DFT results

Task: estimate the PET-OMAD-S (machine-learned potential) result for tetragonal CaZn2Ge2 [P4/nmm, No. 129].
Answer: cell volume V (10 atoms) 187.2 Å³

Q: What does PBE+D3(BJ) give for hexagonal BiVC2 [P63mc, No. 186]?
A: The cell volume V is 132.4 Å³, the number of atoms in the cell is 8 and the volume per atom is 16.55 Å³.

Task: estimate the GGA-PBE result for RbSnIO6 [P312].
Answer: cell volume V 161.4 Å³ and number of formula units Z 1

Task: estimate the r²SCAN result for tetragonal RbHCl2 [I4/mcm, No. 140].
Answer: cell volume V 420.6 Å³ and number of formula units Z 4

Task: estimate the AM05 result for cubic ZrIr4Ag [F-43m, No. 216].
Answer: cell volume V 387.4 Å³ and number of atoms in the cell 24

Task: estimate the GGA-PBEsol result for HfSnSiGeO8 [I-4].
Answer: cell volume V 241.3 Å³ and number of formula units Z 2

Task: estimate the GGA-PBEsol result for monoclinic AuAgSi4P4 [P2/c, No. 13].
Answer: cell volume V (20 atoms) 400.6 Å³

Task: estimate the revPBE+D3 result for Hg3Se2Br2 [C2/m].
Answer: cell volume V (Z = 8) 1593 Å³ and volume per atom 28.45 Å³